Rh3Mg2Ga (P4/mmm)
functional: DFT-PBEsol
cell volume (Z = 1): 84.97 Å³

V2SiSe5 (P-1)
functional: r²SCAN+rVV10
cell volume (Z = 8): 1472 Å³

NaMnNiF6 (C2/c)
functional: PBE+U
cell volume: 437.0 Å³
number of formula units Z: 4

MoFePt2 (P4/mmm)
functional: DFT (LDA)
cell volume: 55.29 Å³
number of formula units Z: 1

MoCrGaC (P-3m1)
functional: DFT-r2SCAN
cell volume (8 atoms): 96.32 Å³

Ca4CoO5 (R-3m)
functional: DFT-r2SCAN
cell volume (hexagonal axes): 382.8 Å³
number of formula units Z: 3
volume per atom: 12.76 Å³

NaCd2InSe2S2 (Fmm2)
functional: rMS-RPBEl
cell volume: 923.0 Å³
number of formula units Z: 4

W7PoO24 (P-1)
functional: r²SCAN+U
cell volume (Z = 2): 841.0 Å³

AsSeBr (P2_1/m)
functional: rVV10
cell volume (Z = 2): 163.5 Å³

NaLaTe2 (R-3m)
functional: PET-MAD-S 1.6 (machine-learned potential)
cell volume (hexagonal axes): 414.0 Å³
number of atoms in the cell: 12

Ga3SbN3As (P3m1)
functional: AM05
cell volume (8 atoms): 124.4 Å³

VNi2Ga (Fm-3m)
functional: HSE12s
cell volume: 187.6 Å³
number of formula units Z: 4

L12 Pt3Mn
functional: DFT-PBEsol
cell volume: 58.05 Å³
number of formula units Z: 1

Li2CuSb (F-43m)
functional: r²SCAN+D4
cell volume (Z = 4): 246.4 Å³

Mg3SeO6 (R-3)
functional: DFT-PBEsol
cell volume (hexagonal axes): 615.2 Å³
number of formula units Z: 6

NbMo3Mn3 (P-6m2)
functional: r²SCAN+rVV10
cell volume (Z = 1): 101.4 Å³

BiAsO3 (I41md)
functional: DFT-r2SCAN
cell volume: 686.8 Å³
number of formula units Z: 8

TiPtSi (Pnma)
functional: DFT-r2SCAN
cell volume (12 atoms): 177.0 Å³

Li2WO3(TeO3) (P21/c)
functional: DFT-PBE
cell volume (40 atoms): 508.8 Å³

Pb2TiNbO6 (P4/mmm)
functional: DFT-PBEsol
cell volume: 126.4 Å³
number of atoms in the cell: 10

potassium lutetium double molybdate (KLuMo2O8) (Pbcn)
functional: DFT-r2SCAN
cell volume: 730.1 Å³
number of formula units Z: 4

Pb2FeMoO6 (Fm-3m)
functional: MACE-MPA-0 (machine-learned potential)
cell volume (Z = 4): 526.3 Å³
volume per atom: 13.16 Å³

HfZrCoNi (Amm2)
functional: DFT-HSE06
cell volume: 127.5 Å³
number of formula units Z: 2
volume per atom: 15.94 Å³

BaLa2Nb2O9 (I4/mmm)
functional: r²SCAN+D3(BJ)
cell volume (Z = 2): 392.8 Å³
volume per atom: 14.03 Å³